Simulation summary

DFT (r2SCAN) run on AlNiSc4 [F-43m, cubic] finished: unit cell volume = 1941 Å³, number of atoms in the cell = 96
DFT (r2SCAN) run on SrGe2O5 [C2/c] finished: volume of the conventional unit cell (32 atoms) = 385.0 Å³, volume per atom = 12.03 Å³
CHGNet 0.3.0 (machine-learned potential) run on Ti4C3N [R-3m, rhombohedral] finished: conventional cell volume (hexagonal axes, 24 atoms) = 240.9 Å³
r2SCAN+U run on MoCdNaF6 [P312, trigonal] finished: conventional cell volume (Z = 1) = 129.7 Å³
PW91 run on cubic NaTaO3 [Pm-3m] finished: volume of the conventional unit cell = 62.42 Å³, number of formula units Z = 1
SevenNet-l3i5 (machine-learned potential) run on TiCsI3 [Pm-3m, cubic] finished: volume of the conventional unit cell = 198.8 Å³, number of formula units Z = 1
PET-MAD-S 1.6 (machine-learned potential) run on BAlSb2 [P3m1] finished: unit cell volume = 281.9 Å³, number of formula units Z = 3
DFT-PBEsol run on La2SSeH2 [P-3m1] finished: cell volume V (6 atoms) = 108.6 Å³
DFT (r2SCAN) run on PbHfGeSiO8 [P-1, triclinic] finished: volume of the conventional unit cell (Z = 1) = 129.7 Å³
r2SCAN+rVV10 run on Bi2AlNd [P3, trigonal] finished: unit cell volume = 2167 Å³, number of formula units Z = 18
DFT (r2SCAN) run on Mn2InMo3Se8 [R-3m] finished: conventional cell volume (hexagonal axes, 42 atoms) = 992.9 Å³
r2SCAN+D3(BJ) run on cubic cesium lead fluoride [Pm-3m, cubic] finished: unit cell volume = 109.6 Å³, number of atoms in the cell = 5
SevenNet-0 (machine-learned potential) run on BiBaLi [P4/nmm, tetragonal] finished: cell volume = 194.6 Å³, number of atoms in the cell = 6, volume per atom = 32.43 Å³
PET-OMAD-S (machine-learned potential) run on Cu3Al2Sn [Amm2] finished: conventional cell volume = 175.1 Å³, number of formula units Z = 2
r2SCAN+rVV10 run on 1T-niobium diselenide [P-3m1, trigonal] finished: cell volume (Z = 1) = 66.09 Å³
DFT-PBE run on Tm3FeSi3 [C2/m] finished: volume of the conventional unit cell (Z = 4) = 529.5 Å³
HSE12s run on Nb3ZrC3 [R3m, rhombohedral] finished: unit cell volume (hexagonal axes, Z = 3) = 268.0 Å³
DFT (r2SCAN) run on TiZr2C3 [P-3m1, trigonal] finished: cell volume V (6 atoms) = 72.66 Å³
MACE-MPA-0 (machine-learned potential) run on ZrSc2As2Se2 [Pmmm, orthorhombic] finished: cell volume V = 158.4 Å³, number of atoms in the cell = 7, volume per atom = 22.62 Å³
HISS run on PdNiLaAs2 [I-4m2, tetragonal] finished: unit-cell volume = 180.6 Å³, number of formula units Z = 2
SevenNet-0 (machine-learned potential) run on Sr4As2O [I4/mmm] finished: unit-cell volume (Z = 2) = 392.3 Å³, volume per atom = 28.02 Å³
DFT (r2SCAN) run on AlNbMn2 [P4/mmm, tetragonal] finished: unit cell volume (4 atoms) = 59.36 Å³, volume per atom = 14.84 Å³
mBEEF run on TiHfB4 [P6/mmm, hexagonal] finished: unit cell volume = 54.49 Å³, number of atoms in the cell = 6
DFT (r2SCAN) run on Sn4Cd4O11 [P1, triclinic] finished: volume of the conventional unit cell (Z = 1) = 245.9 Å³